C10H18MgN12O6 [P-1] was studied in r²SCAN+rVV10 shifted to the HSE06 gap, where its index of refraction at 34° to the b-axis for a wavelength of 589 nm equals 1.49, its 589 nm refractive index for polarization 54° off the c-axis equals 1.84 and its index of refraction at 589 nm along a principal axis tilted 35° from a equals 2.03.
Within r²SCAN+rVV10 shifted to the HSE06 gap, orthorhombic Pb2TlCsCl6 [Amm2, #38] is found to have a refractive index n along [100] at λ = 589 nm of 2.07, a b-axis refractive index at 589 nm of 2.02 and an index of refraction for c-polarized light (589 nm) of 2.05.
Within r²SCAN shifted to the HSE06 gap, Sn6TaOF15 [Cc] is found to have a b-axis refractive index at 589 nm of 1.74, an index of refraction at 589 nm along a principal axis tilted 25° from a of 1.77 and a 589 nm refractive index for polarization 26° off the c-axis of 1.83.
Within r²SCAN+rVV10 shifted to the HSE06 gap, triclinic Sc(OH)I2·5H2O [P-1, #2] is found to have an index of refraction at 589 nm along a principal axis tilted 13° from a of 1.70, an index of refraction at 44° to the b-axis for a wavelength of 589 nm of 1.71 and an index of refraction at 47° to the b-axis for a wavelength of 589 nm of 1.75.
C6H8N4S [C2/c] was studied in r²SCAN+rVV10 shifted to the HSE06 gap, where its index of refraction at 589 nm along a principal axis tilted 43° from a equals 1.61, its 589 nm refractive index for polarization 11° off the c-axis equals 2.02 and its b-axis refractive index at 589 nm equals 2.19.
Cu2Mg3Cl8 [C2/m] was studied in r²SCAN+rVV10 shifted to the HSE06 gap, where its n (λ = 589 nm, E nearly ⊥ bc) equals 1.78, its 589 nm refractive index for polarization 4° off the c-axis equals 1.81 and its b-axis refractive index at 589 nm equals 1.81.
Cs2WBr4F2 [C2/m] was studied in r²SCAN+U+rVV10 shifted to the HSE06 gap, where its index of refraction at 589 nm along a principal axis tilted 51° from a equals 1.79, its 589 nm refractive index for polarization 38° off the c-axis equals 2.00 and its index of refraction at 9° to the b-axis for a wavelength of 589 nm equals 2.04.
Within r²SCAN shifted to the HSE06 gap, Ba2CuPO [P21/m] is found to have a n (λ = 589 nm, E nearly ⊥ bc) of 3.06, a 589 nm refractive index for polarization 6° off the c-axis of 3.19 and a b-axis refractive index at 589 nm of 3.62.
Within r²SCAN+rVV10 shifted to the HSE06 gap, monoclinic Cu2Mg2(PO4)2(OH)2·5H2O [C2/c, #15] is found to have a n (λ = 589 nm, E nearly ⊥ bc) of 1.58, a b-axis refractive index at 589 nm of 1.62 and a 589 nm refractive index for polarization 10° off the c-axis of 1.62. Measurements on it find a refractive index of 1.621 (nissonite, at 589 nm, greatest principal value).
Within r²SCAN shifted to the HSE06 gap, rhombohedral tristrontium diarsenate [R-3m, #166] is found to have a n(E ⊥ c) at 589 nm of 1.78 and an index of refraction for c-polarized light (589 nm) of 1.79.
Within r²SCAN+U shifted to the HSE06 gap, orthorhombic V2SiO4 [Pnma, #62] is found to have a refractive index n along [100] at λ = 589 nm of 1.89, a b-axis refractive index at 589 nm of 1.93 and an index of refraction for c-polarized light (589 nm) of 1.92.
tetragonal UBaKS4 [I4mm, #107] was studied in r²SCAN+rVV10 shifted to the HSE06 gap, where its n(E ⊥ c) at 589 nm equals 2.55 and its index of refraction for c-polarized light (589 nm) equals 2.57.